Simulation summary

Calculations on orthorhombic germanium carbide (space group Pnnm, #58) with PBEsol yield a unit cell volume (8 atoms) of 97.78 Å³.
With PBE+D3(BJ), we obtain for monoclinic SbAs₇ (space group Pm, #6) a unit cell volume of 175.9 Å³, a number of formula units Z of 1 and a volume per atom of 21.99 Å³.
With r2SCAN, we obtain for LaAgO (space group P4/nmm) a unit cell volume of 128.0 Å³, a number of atoms in the cell of 6 and a volume per atom of 21.33 Å³.
With r2SCAN, we obtain for NiCuBe3Zn (space group R3m) a unit cell volume (hexagonal axes) of 174.2 Å³ and a number of atoms in the cell of 18.
Calculations on B19 TiPt (space group Pmma) with HSE12s+SOC yield a unit cell volume of 60.72 Å³ and a number of formula units Z of 2.
With BEEF-vdW, we obtain for ZrSi2C3 (space group Imm2) a unit cell volume (Z = 2) of 147.0 Å³.
With SevenNet-l3i5 (machine-learned potential), we obtain for orthorhombic InCr₂VB₄ (space group Pmmm, #47) a unit cell volume of 80.09 Å³, a number of atoms in the cell of 8 and a volume per atom of 10.01 Å³.
Calculations on orthorhombic lithium stannate (space group Cmc2₁, #36) with PBEsol yield a unit cell volume (24 atoms) of 286.5 Å³ and a volume per atom of 11.94 Å³.
With PBEsol, we obtain for tetragonal Al₄AgNi₂ (space group I4mm, #107) a unit cell volume of 191.6 Å³, a number of formula units Z of 2 and a volume per atom of 13.69 Å³.
Calculations on hexagonal Co₃Ta (space group P6₃/mmc, #194) with r2SCAN yield a unit cell volume (8 atoms) of 95.36 Å³.
Calculations on orthorhombic MoLi₂Te₃ (space group Amm2, #38) with r2SCAN yield a unit cell volume of 306.4 Å³ and a number of formula units Z of 2.
Calculations on orthorhombic SnScAuS₃ (space group Cmcm, #63) with r2SCAN yield a unit cell volume of 538.1 Å³ and a number of formula units Z of 4.